[PBEsol] Pb₇ZnTe₈ (space group #47): volume of the unit cell = 514.1 Å³, number of formula units Z = 1
[r2SCAN] Pb₆S₅ (space group #12): volume of the unit cell (Z = 2) = 611.4 Å³
[r2SCAN] BaLu₂ZnO₅ (space group #44): volume of the unit cell (18 atoms) = 242.1 Å³
[PBEsol] ordered Zn₀.₇₅Cd₀.₂₅S (space group #215): volume of the unit cell = 163.8 Å³, number of atoms in the cell = 8
[PBEsol] SrAu5 (space group P6/mmm): volume of the unit cell = 126.4 Å³, number of formula units Z = 1
[r²SCAN+D4] TiTe (space group #129): volume of the unit cell = 91.48 Å³, number of formula units Z = 2
[r2SCAN] HfVP (space group #62): volume of the unit cell = 178.2 Å³, number of formula units Z = 4
[SevenNet-l3i5 (machine-learned potential)] Mg2TiO4 (space group P-3m1): volume of the unit cell = 162.8 Å³, number of atoms in the cell = 14, volume per atom = 11.63 Å³
[AM05] Pd₂AuAl (space group #123): volume of the unit cell (Z = 1) = 59.24 Å³, volume per atom = 14.81 Å³
[LDA] SrC₆ (space group #166): volume of the unit cell (hexagonal axes) = 231.3 Å³, number of formula units Z = 3
[r²SCAN0] La₂W₃O₁₂ (space group #230): volume of the unit cell (136 atoms) = 2959 Å³
[PET-OMat-S+D3(BJ) (machine-learned potential)] Al₃PAs₂ (space group #186): volume of the unit cell = 262.7 Å³, number of formula units Z = 2
[rVV10] NiSe₂ (space group #164): volume of the unit cell (Z = 1) = 57.03 Å³, volume per atom = 19.01 Å³
[r²SCAN+D3(BJ)] NbMoS₄ (space group #160): volume of the unit cell (hexagonal axes) = 332.1 Å³, number of atoms in the cell = 18
[HSE06] Ti₂Ru₃Sn (space group #164): volume of the unit cell = 88.88 Å³, number of formula units Z = 1
[r²SCAN+rVV10] BiXeBr₃ (space group #214): volume of the unit cell = 1572 Å³, number of atoms in the cell = 40, volume per atom = 39.30 Å³